Simulation summary

We ran r²SCAN on tetragonal AgCaAsS4 in I-4, tetragonal and found that its volume of the unit cell (Z = 2) is 355.5 Å³ and its volume per atom is 25.39 Å³.
We ran r2SCAN+rVV10 on hexagonal PbO (lead oxide) in P63mc, hexagonal and found that its unit cell volume is 84.44 Å³, its number of atoms in the cell is 4 and its volume per atom is 21.11 Å³.
We ran r²SCAN on rhombohedral Zr2MnFe3 intermetallic in R-3m, rhombohedral and found that its volume of the conventional unit cell (hexagonal axes, Z = 3) is 272.2 Å³ and its volume per atom is 15.12 Å³.
When tetragonal Cs2NaTaTe4 (cesium sodium tantalum telluride) in I-4, tetragonal is calculated with r2SCAN+rVV10, the conventional cell volume is 722.9 Å³ and the number of atoms in the cell is 16.
We ran r²SCAN on tetragonal Sc2Rh5InB2 (scandium rhodium indium boride) in P4/mbm, tetragonal and found that its unit cell volume (20 atoms) is 276.2 Å³.
We ran LAK on cubic Ni2Si (nickel silicide) in Fm-3m, cubic and found that its conventional cell volume is 151.5 Å³ and its number of formula units Z is 4.
When Li3Ti3W5Os5Ir3Si8 in Amm2 is calculated with r²SCAN, the unit-cell volume (54 atoms) is 815.9 Å³.
When C26H18N4Ni in Cmc21 is calculated with LDA, the cell volume V is 1673 Å³ and the number of formula units Z is 4.
When Ti3Rh in Cmcm is calculated with r2SCAN+SOC, the unit cell volume is 249.8 Å³, the number of formula units Z is 4 and the volume per atom is 15.61 Å³.
We ran r²SCAN on monoclinic Co21Ir2Pt6 intermetallic in C2/m, monoclinic and found that its volume of the unit cell (Z = 2) is 708.2 Å³.
We ran MACE-MPA-0 (machine-learned potential) on LaNbSe4 in P-4m2 (remark: doubtful) and found that its unit cell volume is 152.7 Å³ and its number of formula units Z is 1.
We ran r2SCAN+rVV10 on cubic Au3NbTe4 (gold niobium telluride) in P-43m, cubic and found that its unit cell volume is 239.3 Å³ and its number of atoms in the cell is 8.